Lu2O3 (R-3c), at 600 K by DFT-r2SCAN → phonon thermal conductivity along the a axis 7.1 W m⁻¹ K⁻¹, lattice contribution to the b-axis thermal conductivity 7.1 W m⁻¹ K⁻¹, κ_ph ∥ c 6.7 W m⁻¹ K⁻¹
RbGdZnTe3 (Cmcm) by r2SCAN+rVV10 → bulk modulus K 23 GPa
2H beta-gallium selenide, vanadium atom occupying a Ga lattice site, 1 in 16 by r2SCAN+D3(BJ) → substitution energy E_sub 1.02 eV
CaZnAl2 (Cmcm) by DFT-r2SCAN → reflectivity for light of wavelength 450 nm 63 %, reflectivity for light of wavelength 550 nm 61 %, reflectivity for light of wavelength 633 nm 62 %, reflectivity for light of wavelength 650 nm 61 %
LaSc3(BO3)4 (lanthanum scandium borate) (C2/c) by r2SCAN shifted to the HSE06 gap → RI (long-wavelength limit) 1.80, high-frequency dielectric constant ε_∞ 3.22, RI at 589 nm 1.82, Δn(λ → ∞) 0.071, birefringence at a wavelength of 589 nm 0.074, Abbe number (ν_d) 53 [experiment: LaSc3(BO3)4 (phase not stated): refractive index = 1.8272 (single crystal, at 1000 nm, along y)]
CaBi (P63/mmc) by PET-OMat-S (machine-learned potential) → lowest zone-centre optic mode frequency (negative when imaginary) 59.18 cm⁻¹
AlTiTaO6 (P42nm) by DFT-r2SCAN → main component V_zz of the EFG tensor at Al 0.63 ×10²¹ V/m², electric field gradient asymmetry η at the aluminum nucleus 0.59, unsigned quadrupole coupling constant (QCC) of Al 2.22 MHz, highest pure quadrupole resonance frequency of aluminum 0.629 MHz, main component V_zz of the EFG tensor at Ti 1.84 ×10²¹ V/m², electric field gradient asymmetry η at the titanium nucleus 0.95
Y2AgSi2 (P4/mbm) by DFT-r2SCAN (remark: metallic, and in good metals electrons carry most of the heat) → B/G ratio 1.60, longitudinal sound velocity v_L 5.44 km s⁻¹, transverse sound velocity 3.18 km s⁻¹, average speed of sound 3.52 km s⁻¹, Debye temperature 381 K, κ_min 0.87 W m⁻¹ K⁻¹